DFT results

| compound | symmetry | theory | remark | result |
|---|---|---|---|---|
| celestine (SrSO4) | Pnma | r²SCAN+rVV10 | - | total magnetic moment per formula unit 0.00 μB |
| In2Cr3O8 | C2/m, No. 12 | r²SCAN+U | - | total magnetic moment 0.00 μB per formula unit |
| CsK2(O2)3 | P6/mmm, No. 191 | r²SCAN | - | total spin moment 0.00 μB/formula unit |
| Ru2TaGe | I4/mmm, No. 139 | r²SCAN | - | total spin moment 0.9 μB/formula unit |
| VCu3 | Pm-3m | MVS | another spin order may be lower | magnetic moment 3.15 μB/formula unit |
| CoPtO4 | Fdd2, No. 43 | r²SCAN+U | - | total magnetic moment 1.00 μB/formula unit |
| TiVO4 | Pc, No. 7 | r²SCAN+U+rVV10 | - | net magnetisation 1.00 μB per formula unit |
| Li6NCl3 | I4/m, No. 87 | r²SCAN+D4 | - | total magnetic moment 0.00 μB per formula unit |
| K2AuSb | P6_3/mmc, No. 194 | r²SCAN+rVV10 | - | magnetic moment 0.00 μB/formula unit |
| YZr4N4 | C2/m, No. 12 | r²SCAN | - | net magnetic moment 0.00 μB/formula unit |
| selenium(IV) oxide | Pbcm, No. 57 | r²SCAN+rVV10 | - | total spin moment 0.00 μB per formula unit |
| WBi3 | Pmma | r²SCAN+rVV10 | - | magnetic moment per formula unit 0.00 μB |
| MnHf3N3 | P4/nmm, No. 129 | r²SCAN | - | magnetic moment per formula unit 0.00 μB |
| HgSn3SbAs | P21/m | r²SCAN+rVV10 | - | total spin moment 0.00 μB per formula unit |
| millerite (nickel monosulfide) | - | r²SCANh | in its own antiferromagnetic order | magnetic moment 0.00 μB/formula unit |
| LaOs2GeSi | I4mm, No. 107 | r²SCAN | - | magnetic moment per formula unit 0.00 μB |